Computed values

We ran r2SCAN+rVV10 on Ba2Y2Bi2S (space group I4/mmm) and found that its average Ba Bader charge is 1.18 e, its average Y Bader charge is 1.59 e, its average Bi Bader charge is -1.89 e and its average S Bader charge is -1.76 e.

When triclinic C₂₄H₁₀Br₂F₈N₄ (space group P-1, no. 2) is calculated with r2SCAN+rVV10, the average C Bader charge is 0.33 e, the average H Bader charge is 0.07 e, the average N Bader charge is -0.88 e, the average Br Bader charge is 0.11 e and the average F Bader charge is -0.68 e.

When orthorhombic MnRu₂ (space group Cmcm, no. 63) is calculated with r²SCAN, the average Mn Bader charge is 0.57 e and the average Ru Bader charge is -0.28 e.

When monoclinic Mg₈Rh₂Ga (space group C2/m, no. 12) is calculated with r²SCAN, the average Mg Bader charge is 1.44 e, the average Rh Bader charge is -4.36 e and the average Ga Bader charge is -2.80 e.

When PtCu5Au6 (space group Immm) is calculated with r²SCAN, the average Pt Bader charge is -0.28 e, the average Cu Bader charge is 0.39 e and the average Au Bader charge is -0.27 e.

When cubic Ta₃Co (space group Pm-3n, no. 223) is calculated with r²SCAN, the average Ta Bader charge is 0.40 e and the average Co Bader charge is -1.19 e.

When monoclinic Sr₃(BO₃)₂ (space group C2/m, no. 12) is calculated with r²SCAN, the average Sr Bader charge is 1.63 e, the average B Bader charge is 2.39 e and the average O Bader charge is -1.61 e.

When hexagonal Fe₃(BO₃)F₃ (space group P6₃/m, no. 176) is calculated with r2SCAN+U, the average Fe Bader charge is 1.55 e, the average B Bader charge is 2.41 e, the average O Bader charge is -1.55 e and the average F Bader charge is -0.80 e.

We ran r²SCAN on Sr2Pd2Ga (space group Fdd2) and found that its average Sr Bader charge is 1.30 e, its average Pd Bader charge is -1.14 e and its average Ga Bader charge is -0.32 e.

When monoclinic TlCdScTe₃ (space group P2₁/m, no. 11) is calculated with r2SCAN+rVV10, the average Tl Bader charge is 0.53 e, the average Cd Bader charge is 0.49 e, the average Sc Bader charge is 1.70 e and the average Te Bader charge is -0.90 e.

When rhombohedral ZnThN₂ (space group R-3m, no. 166) is calculated with r²SCAN, the average Zn Bader charge is 0.83 e, the average Th Bader charge is 2.53 e and the average N Bader charge is -1.68 e.

We ran r²SCAN on Rb2Al2O(BO3)2 (space group P21/c) and found that its average Rb Bader charge is 0.88 e, its average Al Bader charge is 2.58 e, its average B Bader charge is 2.42 e and its average O Bader charge is -1.68 e.

We ran r2SCAN+rVV10 on monoclinic C₄H₁₂N₁₂Na₂O₆ (space group C2/m, no. 12) and found that its average Na Bader charge is 0.89 e, its average C Bader charge is 1.08 e, its average O Bader charge is -1.28 e, its average N Bader charge is -0.49 e and its average H Bader charge is 0.62 e.

We ran r²SCAN on tetragonal Sr₂CaPd₃As₄ (space group P-4m2, no. 115) and found that its average Sr Bader charge is 1.44 e, its average Ca Bader charge is 1.35 e, its average Pd Bader charge is -0.48 e and its average As Bader charge is -0.70 e.

We ran r²SCAN on YPd3O6 (space group Cmmm) and found that its average Y Bader charge is 2.27 e, its average Pd Bader charge is 1.22 e and its average O Bader charge is -0.99 e.

We ran r²SCAN on tetragonal SrZrTiIr₂ (space group I-4m2, no. 119) and found that its average Sr Bader charge is 1.35 e, its average Zr Bader charge is 1.48 e, its average Ti Bader charge is 1.33 e and its average Ir Bader charge is -2.08 e.

We ran r²SCAN on Y5Ag3 (space group P4/mmm) and found that its average Y Bader charge is 1.12 e and its average Ag Bader charge is -1.73 e.

When dugganite-type Pb₃Mn₃(TeO₆)(PO₄)₂ is calculated with r2SCAN+U, the average Pb Bader charge is 1.48 e, the average Mn Bader charge is 1.54 e, the average P Bader charge is 3.85 e, the average Te Bader charge is 3.43 e and the average O Bader charge is -1.44 e.

We ran r²SCAN on Sc3CoZn (space group Fmmm) and found that its average Sc Bader charge is 1.32 e, its average Co Bader charge is -2.33 e and its average Zn Bader charge is -1.62 e.

We ran r²SCAN on Ni3Ru2Pt4 (space group C2/m) and found that its average Ni Bader charge is 0.31 e, its average Ru Bader charge is 0.33 e and its average Pt Bader charge is -0.39 e.

When tetragonal Np₄PuS₁₀ (space group I4/m, no. 87) is calculated with r²SCAN, the average Np Bader charge is 2.08 e, the average Pu Bader charge is 1.99 e and the average S Bader charge is -1.03 e.

When tetragonal La₂AgZn₃Ge₄ (space group P-4m2, no. 115) is calculated with r²SCAN, the average La Bader charge is 1.55 e, the average Ag Bader charge is -0.35 e, the average Zn Bader charge is 0.07 e and the average Ge Bader charge is -0.74 e.

We ran r²SCAN on tetragonal PrMnSi (space group P4/nmm, no. 129) and found that its average Pr Bader charge is 1.21 e, its average Mn Bader charge is 0.37 e and its average Si Bader charge is -1.57 e.

We ran r2SCAN+rVV10 on orthorhombic Ag₂ThBr₆ (space group Pnnm, no. 58) and found that its average Ag Bader charge is 0.53 e, its average Th Bader charge is 2.45 e and its average Br Bader charge is -0.59 e.

We ran r²SCAN on hexagonal Sc₆MoAs₂ (space group P-62m, no. 189) and found that its average Sc Bader charge is 1.33 e, its average Mo Bader charge is -3.80 e and its average As Bader charge is -2.10 e.

We ran r²SCAN on monoclinic FePd₆Au₃ (space group P2₁/m, no. 11) and found that its average Fe Bader charge is 0.86 e, its average Pd Bader charge is -0.09 e and its average Au Bader charge is -0.11 e.

We ran r²SCAN on tetragonal Nb₂AuSn (space group I4/mmm, no. 139) and found that its average Nb Bader charge is 0.74 e, its average Au Bader charge is -1.37 e and its average Sn Bader charge is -0.12 e.

When Nb3Br8 (space group R-3m) is calculated with r2SCAN+rVV10, the average Nb Bader charge is 1.43 e and the average Br Bader charge is -0.54 e.

We ran r2SCAN+U on trigonal Ba₃CaU₂O₉ (space group P-3m1, no. 164) and found that its average Ba Bader charge is 1.60 e, its average Ca Bader charge is 1.57 e, its average U Bader charge is 2.75 e and its average O Bader charge is -1.32 e.

We ran r²SCAN on orthorhombic YbMgAu (space group Pnma, no. 62) and found that its average Yb Bader charge is 1.33 e, its average Mg Bader charge is 1.40 e and its average Au Bader charge is -2.73 e.

We ran r²SCAN on tetragonal BaAu₂Zn₂ (space group I4/mmm, no. 139) and found that its average Ba Bader charge is 1.34 e, its average Au Bader charge is -0.98 e and its average Zn Bader charge is 0.31 e.

When tetragonal Sr₂MgPt₄Si₃ (space group P-4m2, no. 115) is calculated with r²SCAN, the average Sr Bader charge is 1.41 e, the average Mg Bader charge is 1.56 e, the average Pt Bader charge is -1.56 e and the average Si Bader charge is 0.63 e.